H2Se (Pbcm) by r²SCAN+rVV10 → volume per atom 16 Å3/atom
LiAgInCl3 (Imm2) by r²SCAN → volume per atom 24 Å3/atom